{"formula": "LiNdTi2O6", "sg": "Pmc21", "case": "(100) surface, ending in half a plane of LiO over O, from the bulk band edges", "xc": "HSE06", "remark": "4f levels left out", "surface ionization potential [eV]": 8.31}
{"formula": "(112)-oriented Ba₃O₅Ti surface", "sg": "I4/mcm", "case": "terminated by a half-occupied layer of Ba, with O beneath, from the bulk band edges", "xc": "HSE06", "surface ionization potential [eV]": 3.23}
{"formula": "ordered MoS₁.₅Te₀.₅", "case": "freestanding sheet", "xc": "r²SCAN", "remark": "doubtful", "ionization potential [eV]": 6.15}
{"formula": "Rb2GeB4O9", "sg": "P21", "case": "(100) surface, ending in O (out of BO) over B, O, O, BO, O, 2 O, BO, B (out of BO) and Rb3Ge2O2, from the bulk band edges", "xc": "HSE06", "surface ionization potential [eV]": 7.37}